Computed values

| Crystal | Space group | Functional | Result |
|---|---|---|---|
| bismuth tellurium iodide (BiTeI) | P3m1 | vdW-DF3-opt2 | cell volume 113.6 Å³; number of formula units Z 1 |
| ZrTiSi2 | Pmn21 | PET-OMat-S (machine-learned potential) | volume of the conventional unit cell 131.0 Å³; number of formula units Z 2 |
| IrRhCuSi | F-43m | r2SCAN+SOC | cell volume V (16 atoms) 201.3 Å³; volume per atom 12.58 Å³ |
| In3PAs2 | P3m1 | GFN1-xTB (tight binding) | cell volume (Z = 2) 330.3 Å³ |
| NaTaO2 | R3m | SevenNet-l3i5 (machine-learned potential) | volume of the conventional unit cell (hexagonal axes) 133.9 Å³; number of formula units Z 3 |
| Fr2LiYI6 | Fm-3m | r2SCAN+rVV10 | volume of the unit cell 1687 Å³; number of atoms in the cell 40 |
| Hg3PCl3 | P-3m1 | r2SCAN+rVV10 | conventional cell volume 366.8 Å³; number of atoms in the cell 14; volume per atom 26.20 Å³ |
| In3Ga2Sb5 | C2/m | PET-MAD-S 1.6 (machine-learned potential) | cell volume 524.7 Å³; number of formula units Z 2 |
| La2Cr2O5N | P1 | r2SCAN+rVV10 | unit cell volume (Z = 2) 231.0 Å³; volume per atom 11.55 Å³ |
| LaBi3In4O12 | Pm | DFT (LDA) | conventional cell volume (20 atoms) 271.5 Å³ |
| B3 beryllium monosulfide | - | DFT (PBEsol) | unit cell volume 113.5 Å³; number of atoms in the cell 8; volume per atom 14.18 Å³ |
| In2Al4P5As | P3m1 | r2SCAN+D3(BJ) | volume of the conventional unit cell (Z = 1) 267.5 Å³; volume per atom 22.29 Å³ |
| FePtNi4 | P2/m | hybrid DFT (HSE06) | volume of the conventional unit cell (Z = 1) 72.48 Å³ |
| Te3Se4 | C2/m | r2SCAN+rVV10 | unit cell volume 423.6 Å³; number of atoms in the cell 14 |
| InGaSe2 | R3m | PBE+D3(BJ) | cell volume (hexagonal axes) 320.5 Å³; number of formula units Z 3 |
| ytterbium oxysulfide (Yb2O2S) | P-3m1 | DFT (r2SCAN) | volume of the conventional unit cell 76.59 Å³; number of atoms in the cell 5; volume per atom 15.32 Å³ |